Computed values

When VHfB2 in P4/mmm, #123 is calculated with SevenNet-0 (machine-learned potential), the enthalpy of formation is -0.10 eV per atom.